Simulation summary

r²SCAN+rVV10 gives tungsten(100) (Im-3m) with a tantalum tetratelluride (100) (P4/mcc) overlayer, fit 2 a work of separation of 2.93 J/m², a shortest distance across of 2.66 Å and a contact potential of 0.446 eV.
HSE06 hybrid DFT predicts that rhombohedral V3C2 (R-3c, no. 167) has a formation energy of -0.6 eV per atom.